First-principles data

Compound & Space group & System & Theory & Remark & Result \\
\hline
wolframite-type magnesium tungstate & P2/c & - & HSEsol & - & G_iso 71.6 GPa; Young's modulus (isotropic average) 186 GPa; ν (polycrystalline) 0.299; C11 238 GPa; C12 106 GPa; C13 108 GPa \\
C4HfNb2Sc & R3m & - & r2SCAN & - & B_0 252 GPa \\
AuBa2Pt3Si4 & P-4m2 & - & r2SCAN & metallic, and in good metals electrons carry most of the heat & bulk/shear modulus ratio 2.33; longitudinal wave speed c_L 3.97 km s⁻¹; transverse acoustic velocity 2.07 km s⁻¹; v_m 2.32 km s⁻¹; Θ_D 255 K; minimum phonon thermal conductivity 0.61 W m⁻¹ K⁻¹ \\
Ba2MnS3 & Cmcm & - & r2SCAN+rVV10 & - & formation enthalpy -1.95 eV/atom \\
PdTe4 & Pmna & (010) surface & RPBE & - & RPBE adsorption energy of H 0.50 eV; ΔE_H* − ΔE_OOH* from RPBE -3.86 eV \\
Ca3Fe2O5Br2 & I4/mmm & - & r2SCAN+U+rVV10 & - & energy above the convex hull 8 meV/atom; ρ_calc 4.19 g/cm3 \\
dipotassium diselenide & P63/mmc & - & PBEsol & - & lowest Γ-point phonon frequency excluding acoustic modes (imaginary reported as negative) 40.08 1/cm \\
BiInNbTe5 & P1 & - & r2SCAN+rVV10 & - & maximum local moment m_max 0.50 μ_B; magnetic polarization J 0.00 T \\
O3PdSr2 & Immm & hole transport & r2SCAN + SOC & The undoped crystal's own electrons and holes change the coefficient by 10 μV/K or more up to 10¹⁹ per cm³ at 600 K and up to 10²⁰ at 900 K, and the second set's often at heavier doping and lower temperature too. Those values, of which some even have their sign reversed, hang on the gap, and on giving electrons and holes the same relaxation time. r2SCAN usually makes a gap too narrow. HSE06 gives these bands a gap of 2.03 eV & Seebeck coefficient at 900 K and a carrier concentration of 1e+18 cm⁻³ -224 uV/K; Seebeck coefficient at 900 K and a carrier concentration of 1e+19 cm⁻³ -164 uV/K; Seebeck coefficient at 900 K and a carrier concentration of 1e+20 cm⁻³ 283 uV/K; Seebeck coefficient at 900 K and a carrier concentration of 1e+21 cm⁻³ 225 uV/K \\
Ir4Mg3Si & I4/mmm & - & r2SCAN & - & absorption cross section per unit volume of a small sphere in water from 400 to 700 nm 18 μm²/μm³; absorption cross section per unit volume of a small sphere in water from 700 to 1350 nm 9.3 μm²/μm³ \\
Cd2La3O14Sb3 & R-3m & - & r2SCAN & - & hole eff. mass (ab plane) 2.6 mₑ; c-axis hole effective mass 1.4 mₑ \\
α-quartz GeO2 & P3121 & F on O's site next to Y on Ge's site & HSE06 & the host may rearrange around F_O–Y_Ge(+2) & μ_spin(q = +2) 2 μ_B \\
Ag8Au2Sn & C2/m & - & r2SCAN & - & N(E_F) with SOC 0.27 per eV per atom \\
Ba2Mn3O8 & C2/m & - & r2SCAN+U & - & C11 183 GPa; C12 67.2 GPa; C13 102 GPa; C22 195 GPa; C23 91.7 GPa; C33 203 GPa \\
GeTe3Zr & Pnma & - & r2SCAN+rVV10 & - & C44 11.7 GPa; C55 10.9 GPa; C66 26.2 GPa \\
Ba4BrHN2 & R-3m & +1.5% equibiaxial strain in (0001) & HSE06 & - & calculated VBM–CBM gap 1.99 eV \\
AsCsMn & P4/nmm & - & r2SCAN+rVV10 & - & energy above the convex hull 0.0 meV/atom; E_coh 3.11 eV/atom; ρ_calc 5.16 g/cm3 \\
AuS2Se3Y6 & C2/m & - & r2SCAN & - & ρλ along the worst axis 39.4 ×10⁻¹⁶ Ω m² \\
CsCl-type ErMg(110)/tetragonal PbTiO3(100) interface & - & - & r2SCAN+rVV10 & this method failed a lab check: work of separation & separation work 2.67 J/m^2 \\
Al2O9Sr3W & P-3m1 & - & r2SCAN & - & phonon free energy at 50 K 68 meV/atom; phonon free energy at 100 K 66 meV/atom; phonon free energy at 200 K 58 meV/atom; phonon free energy at 298 K 42 meV/atom; phonon free energy at 600 K -43 meV/atom; phonon free energy at 1000 K -210 meV/atom \\
F6HgNaRb2 & I4/mmm & - & r2SCAN & - & energy above the convex hull 0.0 meV/atom; E_coh 3.18 eV/atom; ρ_calc 4.99 g/cm3; ΔH_f (incl. SOC) -2.357 eV/atom \\
CsRb3W2S8 & P-3m1 & - & r2SCAN+rVV10 shifted to the HSE06 gap & - & refractive index at 589 nm (E ⊥ c) 2.25; real part of the refractive index for E ∥ c at 589 nm 2.22 \\
NZn6Zr6 & Fd-3m & - & r2SCAN & - & magnetic polarization J 0.060 T; spin polarization at E_F 17 % \\
Cs3NaAu2AsP & Pm & - & PET-MAD-S 1.6 (machine-learned potential) & - & G_H 4.24 GPa; Young's modulus (Voigt–Reuss–Hill average) 11.66 GPa; VRH Poisson's ratio 0.375; longitudinal wave velocity of the polycrystalline aggregate 2.028 km s⁻¹; isotropic aggregate V_S 0.907 km s⁻¹; elastic Debye temperature θ_D 91.32 K \\